Formula & Symmetry & Case & Method & Remark & Result & experiment \\
\hline
Sc2In3PuTe6 & C2/m & - & r2SCAN+rVV10 & - & hole mass (at 4° from the normal to the ab plane) 0.71 m_e; hole mass (at 4° from a) 1.4 m_e; hole mass (along b) 1.5 m_e & - \\
InHfTaO6 & P-31c & - & r2SCAN & - & highest phonon frequency 752 cm-1; mean phonon frequency 359 cm-1; Debye temperature of the mean phonon frequency 689 K; widest phonon gap 43 cm-1; zero point energy 66.8 meV/atom; isochoric specific heat at 298 K 0.299 J/(g K) & - \\
MnPt5 & P4/mmm & - & r2SCAN & - & states at the Fermi level per eV per atom of its element (Mn 3d) 0.24; states at the Fermi level per eV per atom of its element (Pt 5d) 1.23 & - \\
MgCdTe2 & P-4m2 & Cd on Mg's site, in the growth that favours it most & r2SCAN+rVV10 with HSE06 band edges & - & formation energy with Fermi level in mid gap 0.01 eV & - \\
PbBi2TeO8 & Cmmm & - & r2SCAN & - & electrons per atom (filled shells, Pb 6s) 1.0; band centre from the valence band top (filled shells, Pb 6s) -8.22 eV; electrons per atom (filled shells, Pb 6p) 0.9; band centre from the valence band top (filled shells, Pb 6p) -4.58 eV; electrons per atom (filled shells, Bi 6s) 1.8; band centre from the valence band top (filled shells, Bi 6s) -8.60 eV & - \\
BiMg2O4 & Fd-3m & - & r2SCAN & - & rms displacement along one axis at 0 K (Bi) 0.030 Å; rms displacement along one axis at 0 K (Mg) 0.050 Å; rms displacement along one axis at 0 K (O) 0.057 Å & - \\
LaY3 & P63/mmc & - & r2SCAN & - & mean Bader basin volume (La) 36.8 Å³; mean Bader basin volume (Y) 34.4 Å³ & - \\
Ca3Co3N5 & P-1 & - & r2SCAN & - & mean Bader charge (Ca) 1.46 e; mean Bader charge (Co) 1.00 e; mean Bader charge (N) -1.48 e & - \\
Au(111) [Fm-3m]/SiO2(101) [I-42d] contact & - & - & r2SCAN+rVV10 with HSE06 band edges & this method failed a lab check: a barrier's change between two metals on one substrate & electron barrier 3.95 eV; hole barrier 3.88 eV & Au on SiO2 (amorphous): Schottky barrier for electrons 4.05 eV (film, MOS capacitance-voltage) \\
Ca3Pt2Zn2P4 & P-3m1 & - & r2SCAN & - & unscreened plasma energy of free electrons 3.98 eV; least unscreened plasma energy over polarisations 0.27 eV; lowest plasmon 2.22 eV; width of clear window above plasmon 0.00 eV; sunlight absorbed by an opaque piece 58 % & - \\
B2 TaRu & Pm-3m & (111) surface, ending in Ru over Ta and, on the other side, ending in Ta over Ru & r2SCAN & - & mean surface energy 2.46 J/m²; mean tensile surface stress averaged over directions 2.2 N/m & - \\
SnGeO4 & P21/c & - & LDA & - & volume 9.6 Å³ per atom & - \\
Al4BSb5 & I-4m2 & - & HSE06 & - & calculated band gap 0.80 eV & - \\
BiSb3Te6 & R-3m & Sb vacancy & HSE06 & - & transition level above valence band (0/-1) 0.00 eV; transition level below conduction band (0/-1) 0.52 eV; transition level above valence band (-1/-2) 0.00 eV; transition level below conduction band (-1/-2) 0.52 eV; transition level above valence band (-2/-3) 0.00 eV; transition level below conduction band (-2/-3) 0.52 eV & - \\
Sc4NiPt2Ag & R-3m & - & r2SCAN & - & electrons per atom (filled shells, Ag 4d) 9.7; band centre from the Fermi level (filled shells, Ag 4d) -5.67 eV & - \\
CaPdCuGa & R3m & - & LDA & - & density of states within about 0.2 eV of the Fermi level 0.466 states/eV per atom; mean Fermi velocity 7.153 10⁵ m/s & - \\
AgBiCu2F8 & I422 & (112) facet, terminated by F over F, F, F and AgBiCu2 & r2SCAN & - & outer atoms move out from slab middle (F) -0.09 Å & - \\
Pd7SnGe2 & I4/mmm & - & r2SCAN & - & field gradient Vzz (Sn) -2.55 ×10²¹ V/m²; field gradient's asymmetry (Sn) 0.00; field gradient Vzz (Ge) -1.26 ×10²¹ V/m²; field gradient's asymmetry (Ge) 0.00; quadrupole coupling size (Ge) 5.97 MHz; highest NQR line (Ge) 0.994 MHz & - \\
Pd5B2 & C2/c & (11-1) facet & r2SCAN & - & surface energy 1.62 J/m² & - \\
SrTi4(PO4)6 & R-3 & - & r2SCAN & - & electronic permittivity 3.56; ionic permittivity 12.5; refractive index 1.89; birefringence 0.007; reflectance below the gap 0.094; electronic polarisability 49.9 Å³ per formula unit & - \\
Ni7Pt3 & C2/m & - & r2SCAN + SOC & - & magnetic anisotropy constant 3.24 MJ/m³; magnetic anisotropy energy 0.35 meV per magnetic atom; magnetic anisotropy field 12 T; magnetic hardness parameter 3.00; bound on the energy product 90 kJ/m³; spin magnetisation 0.67 T & - \\
BaLaAl2Ge2 & P-3m1 & - & HSE06 & - & density of states within about 0.4 eV of the Fermi level 0.363 states/eV per atom & - \\
melt-quenched amorphous ZrO2 & - & sodium dopant on a zirconium site (Na_Zr), average over sites, Fermi level at the valence band maximum, elemental references bcc Na and ω-phase Zr & r2SCAN & the same calculation in HSE06 failed its lab check; a learned potential made the glass & formation energy (charge -1) 10.40 eV; formation energy (charge -2) 11.78 eV; formation energy (charge -3) 12.72 eV & - \\
NbCoIrZn & F-43m & - & r2SCAN & - & states at Fermi level with spin-orbit coupling 0.34 per eV per atom; cohesive energy with spin-orbit coupling 5.10 eV/atom & - \\
BaSr2Mn4Cd2As4 & I4/mmm & - & r2SCAN & - & shear modulus 22 GPa; Young's modulus 56 GPa & - \\
CsPbRuBr6 & C2 & - & r2SCAN+rVV10 & - & sizes of spin moments (with spin-orbit coupling, Ru) 0.72 μB; net spin moment (with spin-orbit coupling) 0.99 μB per formula unit & - \\
InGa2BSb4 & Pm & +1% biaxial strain in the (001) plane & AM05 & - & calculated band gap 0.00 eV & - \\
InAlAs2 & P3m1 & cell parameters taken from GaAlAs2 & PBEsol & - & calculated band gap 0.73 eV & - \\
Ti2Ni9As & P4/mmm & - & r2SCAN & - & colour CIELAB (L*) 82; colour CIELAB (a*) 1; colour CIELAB (b*) -1; colour CIELAB (C*) 1 & - \\
FePt3 & I4/mmm & - & LDA & not the ground state & magnetic moment 0.00 μB per atom & FePt3 (disordered fcc, Fm-3m): saturation moment per atom 1 μB (disordered by cold working, low temperature) \\
La2Sc2O5 & Imma & - & r2SCAN & - & states at the Fermi level per eV per atom of its element (La 5d) 0.063; states at the Fermi level per eV per atom of its element (La 4f) 0.036; states at the Fermi level per eV per atom of its element (Sc 3d) 0.068; states at the Fermi level per eV per atom of its element (O 2p) 0.007 & - \\
SiGeS4 & P-3m1 & - & rVV10 & - & shear modulus (Hill average) 26.32 GPa; Young's modulus (Hill average) 65.62 GPa; elastic constant C11 161.4 GPa; elastic constant C12 43.07 GPa; elastic constant C13 11.86 GPa & - \\